DFT-PBE gives ZrSnTe [P4/nmm] a cell volume V of 148.2 Å³ and a number of atoms in the cell of 6. MACE-MPA-0 (machine-learned potential) predicts that Fe8Ag [I4/mmm] has a volume of the conventional unit cell (Z = 2) of 226.0 Å³.